formula, space group, method, result
NiCoCaAs2, #119, PBEsol, unit-cell volume 159.3 Å³; number of atoms in the cell 10
RuCo2Si4, R-3m, SG4, "unit-cell volume (hexagonal axes, 21 atoms) 271.3 Å³; volume per atom 12.92 Å³"
Te6BrCl2, #12, r2SCAN+rVV10, unit-cell volume 1165 Å³; number of formula units Z 4; volume per atom 32.36 Å³
AlSn2Bi, Pmm2, r2SCAN+rVV10, unit-cell volume (Z = 1) 134.7 Å³
RuTiBa2O6, #123, SevenNet-l3i5 (machine-learned potential), unit-cell volume 132.4 Å³; number of atoms in the cell 10
face-centered cubic titanium, -, LDA, unit-cell volume (4 atoms) 64.54 Å³; volume per atom 16.14 Å³
GaAlPSb, Pmm2, PBE, unit-cell volume 101.5 Å³; number of formula units Z 1
anti-K2NiF4-type Ca4Sb2O, -, MACE-MPA-0+D3(BJ) (machine-learned potential), unit-cell volume 350.9 Å³; number of atoms in the cell 14
Cs3Lu2Br9, P-3m1, r2SCAN+rVV10, unit-cell volume (14 atoms) 492.4 Å³
Os3V3Li2, #155, r2SCAN, unit-cell volume (hexagonal axes) 306.2 Å³; number of atoms in the cell 24
MoCrY2CSi2, #8, r2SCAN, unit-cell volume 234.0 Å³; number of formula units Z 2; volume per atom 16.72 Å³
SnSc10SiSe8, #83, r2SCAN, unit-cell volume 420.9 Å³; number of atoms in the cell 20